Computed values

Ba6AgTe2I3 in C2/m, No. 12 was studied in r2SCAN+rVV10, where its calculated band gap with SOC equals 0.00 eV.